DFT results

Calculations on a GeI2/MgAl2S4 van der Waals heterostructure with HSE06 with r2SCAN's spin-orbit shift yield a calculated lower sheet's gap of 3.02 eV and a calculated upper sheet's gap of 2.66 eV.
With r2SCAN meta-GGA, we obtain for cadmium oxide (space group R3m, no. 160) (at 300 K) a median free path (heat carriers) of 26 nm, a median speed (heat carriers) of 1.8 km/s and a median lifetime (heat carriers) of 14 ps.
Calculations on the Hf 4f XPS peak of ZrSi2-type hafnium digermanide (reference: hafnium, in space group 194) with r2SCAN meta-GGA yield a binding energy from the Fermi level of 14.96 eV, a binding energy shift of 0.76 eV, an initial state part of the shift of 0.69 eV and a screening part of the shift of 0.07 eV.
With DFT (PBEsol), we obtain for Mg4RhPd (space group P4/mmm, no. 123) a volume of 17 Å³/atom.
With r2SCAN meta-GGA, we obtain for HfCrAl4 (space group Pmma, no. 51) a log moment slope with log volume of 2.29 and a hydrostatic bulk modulus of 103 GPa.
With MACE-MPA-0 (machine-learned potential), we obtain for Ca4Ga6O13 (space group I-43m, no. 217) (remark: without LO-TO splitting) a top optical phonon of 685 cm-1.
With r2SCAN+rVV10, we obtain for K5SnSb3 (space group P21/c, no. 14) an energy of formation of -0.6 eV/atom.
With r2SCAN meta-GGA, we obtain for Rb7Au4H (space group C2/m, no. 12) an electrons per atom (filled shells, Rb 4p) of 6.0, a band centre from the Fermi level (filled shells, Rb 4p) of -13.15 eV, an electrons per atom (filled shells, Au 5d) of 9.9, a band centre from the Fermi level (filled shells, Au 5d) of -4.09 eV, an electrons per atom (filled shells, H 1s) of 1.6 and a band centre from the Fermi level (filled shells, H 1s) of -2.86 eV.